Compound & Space group & System & Functional & Remark & Result \\
\hline
monoclinic calcium metavanadate (CaV$_2$O$_6$) & C2/m & p-type conduction & HSE06 + spin-orbit coupling & - & Seebeck coefficient S at T = 300 K and doping concentration 1e+18 cm⁻³ 761 μV/K; Seebeck coefficient S at T = 300 K and doping concentration 1e+19 cm⁻³ 562 μV/K; Seebeck coefficient S at T = 300 K and doping concentration 1e+20 cm⁻³ 364 μV/K; Seebeck coefficient S at T = 300 K and doping concentration 1e+21 cm⁻³ 169 μV/K \\
YBiO3 & C2/m & electrons & r2SCAN + spin-orbit coupling & - & Seebeck coefficient S at T = 300 K and doping concentration 1e+18 cm⁻³ -546 μV/K; Seebeck coefficient S at T = 300 K and doping concentration 1e+19 cm⁻³ -349 μV/K; Seebeck coefficient S at T = 300 K and doping concentration 1e+20 cm⁻³ -165 μV/K; Seebeck coefficient S at T = 300 K and doping concentration 1e+21 cm⁻³ -48 μV/K \\
triclinic AlKAs$_2$O$_7$ & P-1 & p-type conduction & HSE06 + spin-orbit coupling & The holes are so heavy that they may hop rather than move in bands, which the calculation assumes & Seebeck coefficient S at T = 300 K and doping concentration 1e+18 cm⁻³ 713 μV/K; Seebeck coefficient S at T = 300 K and doping concentration 1e+19 cm⁻³ 515 μV/K; Seebeck coefficient S at T = 300 K and doping concentration 1e+20 cm⁻³ 317 μV/K; Seebeck coefficient S at T = 300 K and doping concentration 1e+21 cm⁻³ 126 μV/K \\
rhombohedral In$_4$CdAs$_4$Se & R3m & n-type carriers & r2SCAN + spin-orbit coupling & The undoped crystal's own electrons and holes change the coefficient by 10 μV/K or more up to 10¹⁸ per cm³ at 600 K and up to 10¹⁸ at 900 K, and the second set's often at heavier doping and lower temperature too. Those values hang on the gap, and on giving electrons and holes the same relaxation time. r2SCAN usually makes a gap too narrow. HSE06 gives these bands a gap of 0.35 eV & Seebeck coefficient S at T = 300 K and doping concentration 1e+18 cm⁻³ -80 μV/K; Seebeck coefficient S at T = 300 K and doping concentration 1e+19 cm⁻³ -35 μV/K \\